HfZrN2 (C2/m) / DFT (r2SCAN) / unit cell volume: 188.6 Å³ / number of formula units Z: 4